Calculated properties

- AgTaTeO6 in P-31c, electrons: HSE06+SOC Seebeck coefficient at 300 K (doping 1e+18 per cm³) -538 μV/K, Seebeck coefficient at 300 K (doping 1e+19 per cm³) -342 μV/K, Seebeck coefficient at 300 K (doping 1e+20 per cm³) -160 μV/K, Seebeck coefficient at 300 K (doping 1e+21 per cm³) -26 μV/K
- Ga₆Mg₂Sc in P6/mmm: r²SCAN plasma frequency 6.66 eV, rms Fermi velocity 9.66 ×10⁵ m/s, resistivity times mean free path 11.5 ×10⁻¹⁶ Ω m², lowest plasma frequency 6.54 eV, highest plasma frequency 6.89 eV, resistivity times mean free path along best axis 10.7 ×10⁻¹⁶ Ω m²
- UBi₂TlO₈ in Cmmm: r²SCAN states at Fermi level with spin-orbit coupling 0.18 per eV per atom
- Ce₄N₂Te₃ in C2/m: HSE computed band gap 1.03 eV
- C₁₄H₁₄CoN₂O₈ in P1̄: r2SCAN+rVV10 energy above hull 268 meV/atom, cohesive energy 4.96 eV/atom, density 1.94 g/cm³
- Ir₂La₂Ge in C2/c: r²SCAN mean Bader charge (La) 1.43 e, mean Bader charge (Ir) -1.28 e, mean Bader charge (Ge) -0.30 e
- CdPb₃S₂Se₂ in R3m: r²SCAN (remark: doubtful) mean electron effective mass 0.18 m_e
- MgPt6Sn in P4/mmm, neutral Mg-on-Sn antisite, 32-atom cell: LDA density of states within about 0.4 eV of the Fermi level 0.670 states/eV per atom
- Hf₀.₆₂Ti₀.₃₈O₂ glass: r2SCAN+rVV10 (remark: a learned potential made the glass) density 7.414 g/cm³, Young's modulus 144.479 GPa, mean coordination of the cations 6.103, mean bond length 2.051 Å, formation energy -3.560 eV/atom
- CdPbCaO₂Cl₂ in Cm: GGA-PBEsol mean electron effective mass 0.86 m_e
- CeNa₂RbBr₈ in P2/m: r2SCAN+rVV10 volume 34.5 Å³/atom
- PaLiKCl₆ in P3̄1c: r2SCAN+rVV10 shifted to the HSE06 gap onset of direct absorption at 1 per μm 4.86 eV, computed onset above band gap 1.39 eV, onset of direct absorption at 10 per μm 5.02 eV, direct absorption at 589 nm 0.00 per μm, efficiency of an ideal solar cell 0.5 μm thick by direct absorption 0.2 %
- CuIrMg₄Ge₂ in P6̄m2: r²SCAN volume 17.3 Å³/atom
- GaGeSb in R3̄m: r2SCAN+rVV10 computed band gap with spin-orbit coupling 0.00 eV
- pyrite-type zinc diselenide, for T = 300 K: r²SCAN median free path (heat carriers) 11 nm, median speed (heat carriers) 2.3 km/s, median lifetime (heat carriers) 5.8 ps
- MnFe2(PO4)3 in C2/c: r2SCAN+U other spins edge below the valence band top 0.17 eV, other spins edge above the conduction band bottom 1.71 eV
- MgPbAg₂Cl₆ in R3: r2SCAN+rVV10 hole mass (in the ab plane) 2.5 m_e, hole mass (along c) 1.9 m_e
- Pd₅GeAs in P4/mmm: r²SCAN states at the Fermi level 0.41 per eV per atom
- Y2RuGe in P21/m, 99Ru Mössbauer spectrum: r²SCAN isomer shift against Ru metal (Ru) -0.14 mm/s, quadrupole coupling (Ru) -1.06 mm/s, field gradient Vzz (Ru) -13.7 ×10²¹ V/m², field gradient's asymmetry (Ru) 0.41
- ZrSrN₂ in R3̄m: r²SCAN computed band gap 0.63 eV
- Ba3PtAs4 in Immm: r2SCAN+rVV10 field gradient Vzz (As) 24.1 ×10²¹ V/m², field gradient's asymmetry (As) 0.64, quadrupole coupling size (As) 181 MHz, highest NQR line (As) 96.7 MHz
- Mn3V2O8 in P-1, on the lattice of Zn3V2O8: HSE net magnetic moment 1.15 μB/atom
- CuPd₆Se₂ in Fmmm: r²SCAN field gradient Vzz (Cu) -2.50 ×10²¹ V/m², field gradient's asymmetry (Cu) 0.14, quadrupole coupling size (Cu) 13.3 MHz, highest NQR line (Cu) 6.66 MHz, field gradient Vzz (Se) -3.19 ×10²¹ V/m², field gradient's asymmetry (Se) 0.69
- Fe₄CrV₅ in P4/mmm: r²SCAN site moments (Cr) 1.86 μB
- La2Pd3Zn6 in P-62m: r²SCAN interband ε2 (0.5 eV) 85, interband ε2 (0.75 eV) 60, interband ε2 (1 eV) 41, interband ε2 (1.25 eV) 35, interband ε2 (1.5 eV) 29, interband ε2 (2 eV) 17
- SnBS₃ in P2₁/c: HSE computed band gap 2.40 eV
- ZrCeF₇ in P2₁: r2SCAN+U and HSE06 elastic constant (C11) 82.2 GPa, elastic constant (C12) 52.6 GPa, elastic constant (C13) 24.8 GPa, elastic constant (C22) 58.0 GPa, elastic constant (C23) 17.1 GPa, elastic constant (C33) 113 GPa
- Ba₄OSe₃ in Pmm2: r2SCAN+rVV10 (remark: has imaginary modes; without LO-TO splitting) highest zone-center phonon frequency 289 cm-1
- Sc₅YN₆ in C2/m, neutral vacancy on the N sublattice, N-rich chemical potentials, position 4i, (x, y, z) = (0.26, 0, 0.74): r²SCAN formation energy 2.92 eV
- CuSbS₃ in R3̄: r2SCAN+rVV10 net magnetic moment 0.00 μB/atom
- BaSeS in Cccm: HSE computed band gap 1.56 eV
- triniobium octachloride (Nb₃Cl₈) in P3̄m1, (0001)-oriented surface, Cl-terminated, with 3 Cl beneath, from the bulk band edges: r2SCAN+rVV10 surface ionization energy 4.94 eV